First-principles data

Li3NbO4 (space group P2/c), missing lithium atom, Wyckoff 2f, x = 0.5, y = 0.87, z = 0.25 | r2SCAN with HSE06 band edges (remark: further charges may be stable) | full width at half maximum of the emission band at 300 K for electron capture at charge 0 0.81 eV
YAlO3 (space group Pnma), O vacancy, site 4c at 0.48 0.25 0.58 | DD-RSH-CAM (remark: further charges may be stable) | full width at half maximum of the emission band at 300 K for electron capture at charge +2 0.74 eV
Cd8SeTe7 (space group F-43m), selenium antisite on the cadmium site, 16e (0.13, 0.13, 0.13) | DD-RSH-CAM (remark: further charges may be stable) | full width at half maximum of the emission band at 300 K for electron capture at charge +1 0.39 eV
Cu2MoSe4 (space group P-42m), molybdenum self-interstitial | r2SCAN+rVV10 with HSE06 band edges | PL FWHM (300 K, hole capture, initial charge 0) 0.17 eV
CaF4Sr (space group R-3m), missing fluorine atom, crystallographic site 6c, frac. coords. [0, 0, 0.13] | r2SCAN with HSE06 band edges | PL FWHM (300 K, hole capture, initial charge 0) 0.77 eV
monoclinic SiAs (space group C2/m), Ge on As's site, site 4i at 0.33 0 0.33 | r2SCAN+rVV10 with HSE06 band edges | full width at half maximum of the emission band at 300 K for electron capture at charge 0 0.30 eV
monoclinic O3RbTa (space group C2/m), missing oxygen atom, lattice site 4i, frac. coords [0.12, 0, 0.45] | r2SCAN with HSE06 band edges | PL FWHM (300 K, hole capture, initial charge +1) 0.72 eV
tetragonal scheelite BiO4V (space group I4_1/a), bismuth self-interstitial | r2SCAN with HSE06 band edges | PL FWHM (300 K, hole capture, initial charge +2) 0.61 eV
zircon-type LuO4V (space group I4_1/amd), chlorine atom occupying an oxygen lattice site | r2SCAN with HSE06 band edges (remark: further charges may be stable) | PL FWHM (300 K, hole capture, initial charge 0) 0.66 eV
monoclinic AlNbO4 (space group C2/m), Al on Nb's site | r2SCAN with HSE06 band edges | PL FWHM (300 K, hole capture, initial charge -2) 0.67 eV
alpha-La2O6W, missing oxygen atom, at (0, 0.01, 0.54), Wyckoff 2a | r2SCAN with HSE06 band edges (remark: further charges may be stable) | PL FWHM (300 K, hole capture, initial charge +1) 0.67 eV
Ge2MgO5 (space group P-1), missing magnesium atom | r2SCAN with HSE06 band edges | full width at half maximum of the emission band at 300 K for electron capture at charge -1 0.70 eV
monoclinic O2Zr (space group P2_1/c), chromium interstitial defect | HSE06 (remark: further charges may be stable) | full width at half maximum of the emission band at 300 K for electron capture at charge +3 0.77 eV
LiNbO3-type O3SnZn (space group R3c), lithium atom occupying a zinc lattice site | r2SCAN with HSE06 band edges | full width at half maximum of the emission band at 300 K for electron capture at charge 0 0.64 eV
cubic Dy2O3, nitrogen atom occupying an oxygen lattice site | r2SCAN with HSE06 band edges | full width at half maximum of the emission band at 300 K for electron capture at charge 0 0.62 eV
SrWO4 (space group P4/nbm), N on O's site | r2SCAN with HSE06 band edges (remark: further charges may be stable) | full width at half maximum of the emission band at 300 K for electron capture at charge 0 0.71 eV